First-principles data

We ran r2SCAN on rhombohedral CrRh4 [R-3m] and found that its unit cell volume (hexagonal axes) is 204.6 Å³ and its number of formula units Z is 3.